[DFT (r2SCAN)] intermetallic La₂Pd₃Ga₂ in Cmcm: magnetic moment per formula unit = 0.00 μB
[DFT (LDA)] Fe₄N (iron nitride) in R3̄m: magnetic moment = 5.57 μB/formula unit
[DFT (r2SCAN)] intermetallic GdMg₄Pt in P6̄2m: net magnetic moment = 8.01 μB/formula unit
[DFT (r2SCAN)] HfZr2TiAl3 in P-6m2: total magnetic moment = 0.00 μB/formula unit
[DFT-PBEsol] intermetallic Hf₂Ru in P3̄m1: total magnetization per formula unit = 0.00 Bohr magnetons
[DFT (r2SCAN)] Ba₁₂Zr₉Mo₂O₃₆ (barium zirconium molybdenum oxide) in R3̄m: net magnetic moment = 0.00 μB per formula unit
[DFT (r2SCAN)] intermetallic KNi₃Pb₅ in P6/mmm: magnetic moment per formula unit = 0.00 μB
[r2SCAN+rVV10] Na4AgCl6 in Cc: total magnetic moment = 0.00 μB/formula unit
[DFT-PBEsol] intermetallic RuRhNiAl in F4̄3m (remark: doubtful): magnetic moment = 0.49 μB/formula unit
[DFT (r2SCAN)] intermetallic BaSr₂Au₂ in P2₁/m: magnetic moment = 0.00 μB/formula unit
[hybrid DFT (HSE06)] Ba₂CaSnTe₄ (barium calcium tin telluride) in Ama2: magnetic moment = 0.00 μB/formula unit
[BEEF-vdW] CoNiBeSi (cobalt nickel beryllium silicide) in F4̄3m (remark: the magnetic order is undecided): magnetic moment per formula unit = 0.8 μB
[DFT (r2SCAN)] Mn₃AlB₄ (manganese aluminum boride) in Pmmm: magnetic moment = 0.00 μB per formula unit
[DFT-PBE] AlB₃O₆ in C2: magnetic moment = 0.00 μB per formula unit
[r2SCAN+U+rVV10] AgMn₂Br₆ (silver manganese bromide) in P3̄1m: magnetic moment = 9.0 μB per formula unit
[r2SCAN+U] CsMoF₄ (cesium molybdenum fluoride) in P4/mmm: net moment per formula unit = 0.00 μB
[HSEsol] ZnGa₂SiN₄ in I4̄: total spin moment per formula unit = 0.00 μB
[PBE+U] NaGeVO₄ in Pnma: total moment μ_tot = 0.00 μB per formula unit
[DFT (r2SCAN)] Mg₂ScNbO₆ (magnesium scandium niobium oxide) in R3: total spin moment = 0.00 μB per formula unit
[DFT (r2SCAN)] Ti2Ni5Ir in Pbam: total magnetic moment = 0.42 μB/formula unit
[DFT (r2SCAN)] Rb₂AgSbO₄ in P4/mmm: magnetic moment = 0.00 μB/formula unit
[SCAN] Sc₂Co₂MnCuGe₄ in C222 (remark: another spin order may be lower): total magnetic moment per formula unit = 6.27 μB
[DFT (r2SCAN)] intermetallic Ta₃Nb₂V in C2/m: net magnetic moment = 0.00 μB per formula unit
[r2SCAN+D4] Hg3F2 in Pa-3: magnetic moment = 0.00 μB/formula unit
[r2SCAN+rVV10] K₂ZnSe₂ (potassium zinc selenide) in Ibam: total magnetization per formula unit = 0.00 Bohr magnetons
[DFT (r2SCAN)] intermetallic Ni₂Au in P3̄m1 (remark: another spin order may be lower): magnetic moment per formula unit = 1.43 μB
[DFT (r2SCAN)] ScSnO₂ (scandium tin oxide) in R3̄m: magnetic moment = 0.00 μB/formula unit
[DFT (r2SCAN)] intermetallic Cu₂AgIn₃ in Cm: net moment = 0.00 μB/formula unit
[DFT (r2SCAN)] Lu₄Ni₃Si₂PI in P6̄m2: magnetic moment per formula unit = 0.00 μB
[DFT-PBEsol] intermetallic YPdGa in Pnma: total spin moment per formula unit = 0.00 μB
[DFT (r2SCAN)] Mn(N₂H₄)(SO₄) in Pccn: magnetic moment = 0.00 μB/formula unit
[r2SCAN+rVV10] Zn₂BeSe₃ (zinc beryllium selenide) in Cmc2₁: magnetic moment = 0.00 μB per formula unit